DFT results

| Compound | Symmetry | Method | Unit cell volume (Z = 2) [Å³] |
|---|---|---|---|
| Al₅As₃Se₃ | Cm, #8 | r2SCAN | 526.7 |